First-principles data

According to r2SCAN+rVV10, Ba9O8 [I4/mmm] has a theoretical density of 5.95 g cm⁻³, a formation energy ΔEcp relative to the most competing phases of 33 meV/atom, a cohesion energy of 5.15 eV atom⁻¹ and an electronic DOS g(EF) of 0.20 per eV per atom. At the r²SCAN level, distorted perovskite HfCaS3 shows a theoretical density of 4.78 g cm⁻³, a formation energy ΔEcp relative to the most competing phases of 30 meV/atom and a cohesion energy of 5.50 eV atom⁻¹. At the r²SCAN level, Ni41Cu24Al23P12 glass (remark: a learned potential made the glass) shows a density (d) of 6.846 g cm⁻³, a mean coordination of 11.783, a mean nearest-neighbour bond distance of 2.539 Å and an energy of formation ΔEf of -0.324 eV atom⁻¹. At the r2SCAN+rVV10 level, Al2Te2S [Cc] shows a theoretical density of 3.93 g cm⁻³, a formation energy ΔEcp relative to the most competing phases of 38 meV/atom and a cohesion energy of 3.85 eV atom⁻¹. According to r2SCAN+rVV10, SiTe [P-3m1] has a theoretical density of 5.01 g cm⁻³, a formation energy ΔEcp relative to the most competing phases of 133 meV/atom, a cohesion energy of 3.61 eV atom⁻¹ and an electronic DOS g(EF) of 0.07 per eV per atom. According to r2SCAN+rVV10, Ga2HgS2 [P63/mmc] has a theoretical density of 5.70 g cm⁻³, a formation energy ΔEcp relative to the most competing phases of 37 meV/atom and a cohesion energy of 3.17 eV atom⁻¹. At the r2SCAN+D4 level, W4TaH [Cmcm] shows a theoretical density of 18.15 g cm⁻³, a formation energy ΔEcp relative to the most competing phases of 173 meV/atom and an electronic DOS g(EF) of 0.33 per eV per atom. According to r²SCAN, MnMgB4 [P6/mmm] has a theoretical density of 3.86 g cm⁻³, a formation energy ΔEcp relative to the most competing phases of 46 meV/atom, a cohesion energy of 5.20 eV atom⁻¹ and an electronic DOS g(EF) of 0.27 per eV per atom. At the r2SCAN+rVV10 level, AuSnF3 [P3] shows a theoretical density of 7.64 g cm⁻³, a formation energy ΔEcp relative to the most competing phases of 77 meV/atom, a cohesion energy of 4.03 eV atom⁻¹ and an electronic DOS g(EF) of 0.06 per eV per atom. According to r²SCAN, BaCaMg2Au4Sn2 [C222] has a theoretical density of 8.552 g cm⁻³, a mean NN distance of 2.900 Å, a length of lattice vector a of 6.313 Å, a b-axis length of 12.10 Å, a c-axis length of 6.359 Å and an average distance between Ba and its 16 nearest neighbours of 3.617 Å. According to r²SCAN, Ni73Si27 glass (remark: a learned potential made the glass) has a density (d) of 7.715 g cm⁻³, a mean coordination of 12.013, a mean nearest-neighbour bond distance of 2.470 Å and an energy of formation ΔEf of -0.349 eV atom⁻¹. According to r2SCAN+rVV10, RuBa2N4 [Pnma] has a theoretical density of 5.77 g cm⁻³, a formation energy ΔEcp relative to the most competing phases of 70 meV/atom and a cohesion energy of 4.91 eV atom⁻¹. At the a learned potential level, amorphous Ga10Sb14Te59.3Se16.7 shows a mass per unit volume of 5.608 g cm⁻³, a number density of 29.921 atoms/nm³ and a mean coordination number ⟨r⟩ of 2.804. According to r2SCAN+rVV10, amorphous Si54Al46 oxynitride with 26% N (remark: a learned potential made the glass) has a density (d) of 2.791 g cm⁻³, a Young's modulus (Y) of 140.535 GPa, an average cation coordination of 4.145, a mean nearest-neighbour bond distance of 1.741 Å and an energy of formation ΔEf of -2.497 eV atom⁻¹. At the r²SCAN level, amorphous Zr80N20 (remark: a learned potential made the glass) shows a mass per unit volume of 6.43 g cm⁻³. According to r²SCAN, BaCa3C4O12 [R32] (remark: elastically unstable) has a theoretical density of 3.06 g cm⁻³.